First-principles data

Ti₂GaSeS₂ (#5) was studied in PET-OMat-S (machine-learned potential), where its cell volume (Z = 2) equals 204.8 Å³. Within DFT-PBEsol, BeTe₃ (#113) is found to have a cell volume (8 atoms) of 232.3 Å³. zincblende gallium(III) antimonide was studied in HSEsol, where its cell volume (8 atoms) equals 224.6 Å³. ZrMoSe₃Te (#156) was studied in rVV10, where its cell volume equals 147.8 Å³ and its number of atoms in the cell equals 6.